{"compound": "orthorhombic MnFePdPt₅", "space_group": "Amm2", "method": "PBE", "cell volume [Å³]": 239.8, "number of atoms in the cell": 16}
{"compound": "cubic LaIn₃", "space_group": "Pm3̄m", "method": "rev-vdW-DF2", "unit cell volume (Z = 1) [Å³]": 107.9}
{"compound": "Nb", "space_group": "Im-3m", "method": "PBEsol", "unit-cell volume [Å³]": 35.03, "number of atoms in the cell": 2, "volume per atom [Å³]": 17.52}
{"compound": "tetragonal dimolybdenum nitride", "space_group": "I4₁/amd", "method": "r2SCAN", "cell volume (12 atoms) [Å³]": 143.4, "volume per atom [Å³]": 11.95}
{"compound": "monoclinic AlGa₂BNP₃", "space_group": "Pm", "method": "r2SCAN+D3(BJ)", "unit cell volume [Å³]": 124.9, "number of formula units Z": 1}
{"compound": "orthorhombic K₂Li₄AsSb", "space_group": "Pmm2", "method": "r2SCAN", "volume of the conventional unit cell [Å³]": 202.3, "number of atoms in the cell": 8, "volume per atom [Å³]": 25.29}
{"compound": "CsNa2TaS4", "space_group": "I-42m", "method": "PBEsol", "unit cell volume [Å³]": 460.0, "number of atoms in the cell": 16}
{"compound": "Al", "space_group": "Fm-3m", "method": "TPSS", "cell volume V (4 atoms) [Å³]": 64.44}
{"compound": "CsInS2", "space_group": "I-4m2", "method": "PBEsol", "cell volume [Å³]": 228.4, "number of atoms in the cell": 8, "volume per atom [Å³]": 28.56}
{"compound": "hexagonal ScPd₂Ga", "space_group": "P6₃/mmc", "method": "r2SCAN", "conventional cell volume (Z = 2) [Å³]": 135.7}
{"compound": "PdPtI8", "space_group": "I41", "method": "r2SCAN+rVV10", "conventional cell volume (Z = 4) [Å³]": 1419}
{"compound": "Hf3TiO8", "space_group": "I-42m", "method": "r2SCAN", "cell volume [Å³]": 261.5, "number of formula units Z": 2}
{"compound": "orthorhombic CoNiGeSi", "space_group": "Pmmm", "method": "rSCAN", "volume of the unit cell (4 atoms) [Å³]": 45.76}
{"compound": "monoclinic BaHfAs₂O₈", "space_group": "C2/m", "method": "SevenNet-0 (machine-learned potential)", "unit-cell volume [Å³]": 399.5, "number of formula units Z": 2, "volume per atom [Å³]": 16.65}
{"compound": "pyrite-type nickel diarsenide", "space_group": "Pa3̄", "method": "PBE", "unit cell volume [Å³]": 194.7, "number of atoms in the cell": 12}
{"compound": "orthorhombic CsHoZnTe₃", "space_group": "Cmcm", "method": "PBEsol", "unit cell volume (24 atoms) [Å³]": 832.6}